First-principles data

Compound  Symmetry  Case  Method  Remark  Result  measured
arsenopyrite-type FeAsTe  -  -  DFT-r2SCAN  -  elastic stiffness C44 95.1 GPa; elastic stiffness C55 84.8 GPa; elastic stiffness C66 111 GPa; elastic stiffness C15 2.4 GPa; elastic stiffness C25 -9.9 GPa; elastic stiffness C35 -25.8 GPa  -
orthorhombic chromium(III) fluoride  Pnma  -  r2SCAN+U  -  elastic stiffness C11 115 GPa; elastic stiffness C12 -3.9 GPa; elastic stiffness C13 45.9 GPa; elastic stiffness C22 192 GPa; elastic stiffness C23 -26.6 GPa; elastic stiffness C33 82.8 GPa  -
monoclinic SnAg$_3$Te$_2$  C2/m  119Sn Mössbauer effect  r2SCAN+rVV10  -  Sn Mössbauer shift δ (w.r.t. CaSnO$_3$ or SnO$_2$) 2.80 mm/s; quadrupole splitting ΔE$_Q$ of Sn 2.91 mm/s; electric field gradient V$_{zz}$ at Sn -35.0 ×10²¹ V/m²; EFG asymmetry parameter η at the Sn site 0.15  -
CaLaMg6  Amm2  -  DFT-r2SCAN  -  V/N 27 A^3/atom  -
monoclinic NbCr$_3$Na$_2$Se$_8$  P2/m  -  DFT-r2SCAN  -  hole effective mass along [100] 0.28 mₑ; hole effective mass along b 0.38 mₑ; hole effective mass along c 29 mₑ  -
orthorhombic copper niobate  -  -  DFT-HSE06  -  theoretical energy band gap 3.8 eV  CuNb2O6 (phase not stated): band gap 1.9 eV (powder, p-type, solution combustion synthesis, calcined at 600 C)
tetragonal Ga$_4$Ru$_5$Mn  P4/mmm  -  DFT-r2SCAN  -  mean atoms-in-molecules (AIM) charge on Mn 0.74 e; mean atoms-in-molecules (AIM) charge on Ru -0.58 e; mean atoms-in-molecules (AIM) charge on Ga 0.54 e  -
tetragonal AgSbOSe  P4/nmm  -  DFT-r2SCAN  -  electric field gradient V$_{zz}$ at O -1.90 ×10²¹ V/m²; EFG asymmetry parameter η at the O site 0.00; absolute value of eQV_zz/h at the oxygen nucleus 1.18 MHz; highest O NQR frequency 0.353 MHz; electric field gradient V$_{zz}$ at Se 12.1 ×10²¹ V/m²; EFG asymmetry parameter η at the Se site 0.00  -
tetragonal Ag$_4$Te  I4/m  -  DFT-r2SCAN  -  N(E$_F$) with SOC 0.14 per eV per atom  -
Ni$_3$Ta  -  (0001) slab, roughly 13 angstroms thick  DFT-r2SCAN  -  electronic DOS in a window of about ±0.2 eV centered on the Fermi energy 0.390 states/eV per atom  -
fcc Rh(100)/orthorhombic SrZrO$_3$(010) Schottky contact  -  -  r2SCAN+rVV10 with HSE06 band edges  this method failed a lab check: a barrier's change between two metals on one substrate  electron barrier height 2.37 eV; hole barrier height 2.93 eV  -
monoclinic PtGeSb  P2$_1$/c  -  DFT-r2SCAN  -  reflection dip wavelength λ$_{dip}$ 660 nm; reflectance at the dip 50 %  -
orthorhombic PdLi$_2$O$_2$  Immm  Li$_{i}$  r2SCAN with HSE06 band edges  further charges may be stable  photoluminescence linewidth at 300 K for recombination of a valence-band hole with the defect in charge state 0 0.58 eV  -
tetragonal CrMo$_2$Ta  P4mm  -  DFT-r2SCAN  -  optical reflectivity R at 450 nm 59 %; optical reflectivity R at 550 nm 57 %; optical reflectivity R at 633 nm 58 %; optical reflectivity R at 650 nm 58 %  -
(1$\bar{1}$0)-oriented triclinic Mo$_4$Nd$_2$O$_{15}$ surface  P$\bar{1}$  -  the study of adsorption in HSE06+D4 (starting from r2SCAN's structures)  -  E$_{ads}$ of CO (HSE06+D4) -0.42 eV  -
rhombohedral Mg$_3$YAs$_3$  R$\bar{3}$  -  DFT-r2SCAN  -  shear elastic modulus 39 GPa; Young's modulus E 96 GPa  -